Simulation summary

| Formula | Symmetry | Case | Functional | Remark | Highest phonon wavenumber at q = 0 (without LO–TO splitting) [1/cm] |
|---|---|---|---|---|---|
| SnGe3 | R-3m, no. 166 | uniaxial strain ∥ [11-20]: +3%, transverse dimensions constant | SevenNet-l3i5 (machine-learned potential) | without LO-TO splitting | 220 |
| AuAsS | Cm, no. 8 | - | optB88-vdW | without LO-TO splitting | 279 |
| Li2Sr6Cr2ON8 | P-1 | - | r²SCAN | without LO-TO splitting | 860 |
| HfPdZn2 | P4/mmm | - | SevenNet-0 (machine-learned potential) | without LO-TO splitting | 161 |
| Ba2ZnSi | R3m, no. 160 | - | PET-OMAD-S (machine-learned potential) | without LO-TO splitting | 282 |
| ScTaO4 | Cmmm | - | SevenNet-0 (machine-learned potential) | without LO-TO splitting | 764 |
| Mo2N | R-3m, no. 166 | 8 GPa | WC | without LO-TO splitting | 657 |
| CsPSSe2 | Immm, no. 71 | +0.8% [100] uniaxial strain | PET-OMAD-S (machine-learned potential) | without LO-TO splitting | 505 |
| CoAsO4 | C2/m, no. 12 | +1.2% biaxial strain parallel to (100) | r2SCAN+D3(BJ) | without LO-TO splitting | 671 |
| Cu2MoO5 | C2/m | - | r²SCAN | without LO-TO splitting | 934 |
| BaSrSiSe4 | P2_1/m, no. 11 | - | r2SCAN+rVV10 | has imaginary modes; without LO-TO splitting | 442 |
| Zn4S3Te | R3m, no. 160 | -4.5% [0001] uniaxial strain | PBE0 | without LO-TO splitting | 352 |
| SrMgAg2 | R-3m, no. 166 | - | MACE-MPA-0 (machine-learned potential) | without LO-TO splitting | 215 |
| Mg2ScCu3 | P4/mmm, no. 123 | fixed Mg2ScPd3 cell | r²SCAN | without LO-TO splitting | 268 |
| Mo2O3 | R-3c | +0.5% uniaxial strain along [11-20] | PBEsol | without LO-TO splitting | 723 |
| NiAs-type NbS | - | - | HSE06 | without LO-TO splitting | 397 |